κ-Zr$_{9}$Mo$_{4}$O$_{3}$ was studied in DFT-r2SCAN, where its total magnetic moment equals 0.00 μB/formula unit.
Within DFT (LDA), tetragonal HfTiMoCo (P4mm) (remark: doubtful) is found to have a net magnetic moment of 0.00 μB per formula unit.
ThAsH (P63/mmc) was studied in DFT-r2SCAN, where its total magnetic moment per formula unit equals 0.00 μB.
Within r2SCAN+U, kieserite-type NiSeO$_{4}$·H$_{2}$O is found to have a total magnetic moment per formula unit of 0.00 μB.
Within DFT-r2SCAN, rhombohedral Nb$_{4}$CrMn$_{2}$Be$_{6}$ (R-3m) is found to have a total magnetic moment of 0.00 μB/formula unit.
orthorhombic Ce$_{2}$FeCo$_{3}$P$_{4}$ (C222) was studied in PBEsol+SOC (remark: another spin order may be lower), where its magnetic moment equals 1.89 μB/formula unit.
triclinic HgHf$_{2}$Zr$_{3}$Ta$_{2}$O$_{16}$ (P1) was studied in DFT-r2SCAN, where its total magnetic moment equals 0.00 μB per formula unit.
Within r2SCAN+rVV10, monoclinic RuIr$_{2}$O$_{7}$ (Cc) is found to have a net moment of 0.00 μB/formula unit.
Within DFT-r2SCAN, orthorhombic CdCo$_{2}$As$_{2}$O$_{8}$ (Fddd) is found to have a total spin moment of 0.00 μB/formula unit.
Within DFT-r2SCAN, rhombohedral Mn$_{4}$Ni$_{9}$Al$_{3}$B$_{2}$ (R-3m) is found to have a net moment per formula unit of 0.00 μB.
Within DFT-r2SCAN, tetragonal GaSi$_{2}$As (I-42d) is found to have a magnetic moment of 0.00 μB per formula unit.
Within HSE06+D3, Mg2NbN3 (Cmcm) is found to have a total spin moment of 0.00 μB/formula unit.